Computed values

Cs2YbCl4 (I4/mmm) by SevenNet-0 (machine-learned potential) => cell volume per atom 36.2 Å³ per atom
rhombohedral HfNI (R-3m) by optB86b-vdW => magnetic moment 0.00 μ_B/atom